DFT results

| Formula | Symmetry | Method | Result |
|---|---|---|---|
| Ag2AlF5 | Immm | DFT-LDA | cell volume (16 atoms) 194.7 Å³ |
| orthorhombic MgGeN₂ | Pna2₁, orthorhombic | DFT (PBEsol) | unit cell volume (16 atoms) 188.7 Å³ |